DFT results

Compound; Space group; Case; Functional; Result
MoC (10-10) on top of ZrRh3 (100); -; -; r2SCAN+rVV10; "work of separation 5.97 J/m²; shortest distance across 2.07 Å; contact potential 0.87 eV"
ferric potassium sulfate (KFe(SO4)2); C2/m; -; r2SCAN+U; "elastic constant (C11) 71.4 GPa; elastic constant (C12) 34.7 GPa; elastic constant (C13) 8.9 GPa; elastic constant (C22) 149 GPa; elastic constant (C23) 25.6 GPa; elastic constant (C33) 50.0 GPa"
FeNiIrZn; I-4m2; -; DFT (r2SCAN); "mean Bader basin volume (Fe) 10.1 Å³; mean Bader basin volume (Ni) 11.5 Å³; mean Bader basin volume (Ir) 18.7 Å³; mean Bader basin volume (Zn) 10.3 Å³"
Ba3Mo2O9; R-3c; -; DFT (r2SCAN); "rms displacement at 298 K (Ba, c) 0.122 Å; rms displacement at 298 K (Ba, perpendicular to c) 0.101 Å; rms displacement at 298 K (Mo, c) 0.094 Å; rms displacement at 298 K (Mo, perpendicular to c) 0.103 Å; rms displacement at 298 K (O, c) 0.129 Å; rms displacement at 298 K (O, perpendicular to c) 0.107 Å"
PdPtF6; R-3; -; DFT (r2SCAN); "electron mass (in the ab plane) 3.0 m_e; electron mass (along c) 3.3 m_e"
NbV3Ni8; Immm; +1% biaxial strain in the (001) plane, other dimensions held; DFT (r2SCAN); lowest optical phonon at the zone centre (negative if imaginary) -68.88 cm⁻¹
ZnGaAlSe4; I-4; n-type conduction; HSE06 with spin–orbit coupling; "highest power factor over relaxation time (300 K) 2.9 ×10¹⁰ W/(m K² s); highest power factor over relaxation time (600 K) 13 ×10¹⁰ W/(m K² s); highest power factor over relaxation time (900 K) 31 ×10¹⁰ W/(m K² s)"
Sc3NiCu2Zn3; P-62m; -; DFT (r2SCAN); "electrons per atom (filled shells, Sc 3d) 2.0; band centre from the Fermi level (filled shells, Sc 3d) -1.86 eV; electrons per atom (filled shells, Ni 3d) 9.0; band centre from the Fermi level (filled shells, Ni 3d) -1.86 eV; electrons per atom (filled shells, Cu 3d) 9.7; band centre from the Fermi level (filled shells, Cu 3d) -3.54 eV"